{"compound": "Ba(IO3)2·H2O", "space_group": "No. 2", "method": "DD-r2SCANH with spin-orbit coupling", "computed band-gap energy [eV]": 6.51}
{"compound": "CdAg2GeS4", "space_group": "No. 121", "method": "r²SCAN", "clamped-ion dielectric permittivity ε(∞)": 6.54, "phonon contribution to the static permittivity": 3.07, "refr. index": 2.56, "optical birefringence": 0.066, "sub-bandgap reflectance": 0.192, "electronic polarisability [Å³ per formula unit]": 28.5}
{"compound": "Zn3Be3S5Se", "space_group": "No. 156", "system": "(0001) in-plane biaxial strain of +1%", "method": "r²SCAN", "lowest q = 0 optical phonon frequency ν_opt (minus sign if imaginary) [cm⁻¹]": 47.73, "average high-frequency dielectric constant": 5.298, "directionally averaged long-wavelength refractive index": 2.302, "birefringence n∥ − n⊥ relative to the optic axis": 0.017}
{"compound": "rhombohedral BiAlO3", "space_group": "R3c", "system": "+4.5% shear strain between [1-100] and [11-20]", "method": "PBEsol", "static dielectric constant": 53.9, "measured": "unstrained BiAlO3 (rhombohedral, R3c): static permittivity = 94.2 (ceramic, 298 K)"}
{"compound": "SnZrBa2O6", "space_group": "No. 225", "method": "PBEsol", "remark": "doubtful: the cell and its end members may not have kept one structure", "ΔE_mix vs. Pm-3m BaSnO3 and Pm-3m BaZrO3 [meV per atom]": -28.93}
{"compound": "arsenopyrite-type RhSb2", "system": "As dopant on a Sb site (As_Sb), Wyckoff position 4e (0.16, 0.14, 0.83), at the chemical potential limit most favorable to the defect", "method": "r2SCAN with HSE06 band edges", "E_form at the VBM (q = 0) [eV]": 0.21, "E_form at the VBM (q = -2) [eV]": 0.93}
{"compound": "GaSm2LiO", "space_group": "No. 123", "method": "r2SCAN+rVV10", "formation enthalpy [eV atom⁻¹]": -1.60}
{"compound": "olivine-type SnMg2S4", "system": "holes in the valence band", "method": "HSE06+SOC", "Seebeck coefficient S at T = 600 K and doping concentration 1e+18 cm⁻³ [μV K⁻¹]": 724, "Seebeck coefficient S at T = 600 K and doping concentration 1e+19 cm⁻³ [μV K⁻¹]": 526, "Seebeck coefficient S at T = 600 K and doping concentration 1e+20 cm⁻³ [μV K⁻¹]": 331, "Seebeck coefficient S at T = 600 K and doping concentration 1e+21 cm⁻³ [μV K⁻¹]": 151}
{"compound": "SrSbSe2F", "space_group": "P4/nmm", "system": "electrons", "method": "HSE06+SOC", "(PF/τ)_max (300 K, abs(S) ≥ 100 μV/K) [×10¹⁰ W/(m K² s)]": 10, "(PF/τ)_max (600 K, abs(S) ≥ 100 μV/K) [×10¹⁰ W/(m K² s)]": 72}
{"compound": "Ta2ZnGa2Al3", "space_group": "P-4m2", "method": "HSE06, intrinsic part, bands filled at 300 K", "spin-Hall conductivity (SHC) at the HSE06 level [ħ/e S/cm]": -435, "collinear spin Hall conductivity from HSE06 with spins parallel to the spin current [ħ/e S/cm]": 84}
{"compound": "interface of GaSb0.8125As0.1875 with AlAs on a (001) In0.375Al0.625As substrate", "method": "HSE06+SOC", "electron barrier from GaSb0.8125As0.1875 into AlAs [eV]": -0.194, "hole barrier from GaSb0.8125As0.1875 into AlAs [eV]": 1.26, "computed band gap Eg of GaSb0.8125As0.1875 [eV]": 0.673, "computed band gap Eg of AlAs [eV]": 1.74}
{"compound": "In3NiLa3Ge2(10-10) surface", "space_group": "No. 189", "system": "19.4-Å-thick slab", "method": "PBEsol", "DOS near EF (about ±0.2 eV) [states/eV per atom]": 0.552}